Computed values

| compound | symmetry | functional | result |
|---|---|---|---|
| Ba5TaNb3O15 | P3m1 | DFT-r2SCAN | density ρ 6.660 g/cc; average nearest-neighbor distance ⟨dNN⟩ 2.096 Å; unit-cell edge length a 5.811 Å; c-axis lattice parameter 11.82 Å; average bond length from Ta to its 3 closest atoms 1.950 Å; average bond length from Nb to its 3 closest atoms 1.875 Å |
| NaCrHf2F11 | P-1 | r²SCAN+U | E_hull 5 meV/atom; density ρ 4.93 g/cc; formation enthalpy with spin-orbit coupling -3.689 eV atom⁻¹ |